{"compound": "Ti2NbO5", "space_group": "P4/mmm", "method": "r2SCAN+U", "remark": "the magnetic order is undecided", "largest atom-resolved magnetic moment [μB]": 1.01, "μ_0M [T]": 0.11, "absolute spin polarisation at the Fermi level [%]": 100}
{"compound": "Mn3Fe3BAs2", "space_group": "P-62m", "method": "r²SCAN", "largest atom-resolved magnetic moment [μB]": 3.07, "μ_0M [T]": 1.63, "absolute spin polarisation at the Fermi level [%]": 1, "energy change from FM to the most stable non-FM ordering [meV per magnetic atom]": 29}
{"compound": "NiAs-type TiSe", "method": "r²SCAN", "largest atom-resolved magnetic moment [μB]": 1.02, "μ_0M [T]": 0.00, "absolute spin polarisation at the Fermi level [%]": 0.00, "energy change from FM to the most stable non-FM ordering [meV per magnetic atom]": -57}
{"compound": "YFe3Si2", "space_group": "P6/mmm", "method": "r²SCAN", "largest atom-resolved magnetic moment [μB]": 2.29, "μ_0M [T]": 0.00, "absolute spin polarisation at the Fermi level [%]": 0.00, "energy change from FM to the most stable non-FM ordering [meV per magnetic atom]": -92}